| Formula | Space group | Case | Theory | Remark | Formation energy with Fermi level in mid gap [eV] |
|---|---|---|---|---|---|
| orthorhombic Ba₂BiInSe₅ | Cmc2₁ | Mg substitutional on In (MgIn), in the growth that favours it most | r²SCAN+rVV10 with HSE06 band edges | further charges may be stable | -0.01 |
| titanium(IV) oxide-II | - | H interstitial (Hᵢ), in the growth that favours it most | r²SCAN with HSE06 band edges | further charges may be stable | -0.17 |
| Hf2ON2 | I4/mmm | Al on Hf's site, in the growth that favours it most | r²SCAN with HSE06 band edges | further charges may be stable | 2.59 |
| monoclinic BaY₄Si₅O₁₇ | P2₁/m | Ba-site vacancy (VBa), in the growth that favours it most | r²SCAN with HSE06 band edges | - | 0.31 |
| sulvanite-type copper vanadium telluride | - | H interstitial (Hᵢ), in the growth that favours it most | r²SCAN+rVV10 with HSE06 band edges | - | 1.84 |
| TbHo3S6 | P21/m | interstitial Tb, in the growth that favours it most | r²SCAN with HSE06 band edges | further charges may be stable | -0.34 |
| monoclinic AgCdInS₃ | Cm | S-site vacancy (VS), site 2a at 0.5 0 0.25, in the growth that favours it most | r²SCAN+rVV10 with HSE06 band edges | - | 1.45 |
| BaS3 | P-421m | Se on S's site, site 2c at 0 0.5 0.21, in the growth that favours it most | r²SCAN+rVV10 with HSE06 band edges | further charges may be stable | 0.10 |